Calculated properties

Compound, Symmetry, Theory, Result
BeGeN2, #122, GGA-PBEsol, long-wavelength refractive index (mean over directions) 2.306; birefringence (extraordinary less ordinary index) 0.018
aluminium niobate, #119, GGA-PBEsol, long-wavelength refractive index (mean over directions) 2.234